First-principles data

orthorhombic In2Te2S (No. 44), electron transport
functional: HSE06 + SOC
largest ratio of power factor to scattering time at 300 K: 11 ×10¹⁰ W/(m K² s)
largest ratio of power factor to scattering time at 600 K: 35 ×10¹⁰ W/(m K² s)
largest ratio of power factor to scattering time at 900 K: 65 ×10¹⁰ W/(m K² s)